DFT results

At the DFT (r2SCAN) level, barium hexagallate (P63mc) (remark: signs depend on the cell's orientation) shows a Pockels coefficient (r33) of 1.79 pm/V, a Pockels coefficient (r13) of 0.35 pm/V and a Pockels coefficient (r51) of -0.03 pm/V.
At the DFT (r2SCAN) level, InP4N7 (Pmn21) (remark: signs depend on the cell's orientation) shows a Pockels coefficient (r33) of -2.50 pm/V, a Pockels coefficient (r51) of 1.73 pm/V, a Pockels coefficient (r13) of 0.71 pm/V, a Pockels coefficient (r23) of -0.33 pm/V and a Pockels coefficient (r42) of 0.25 pm/V.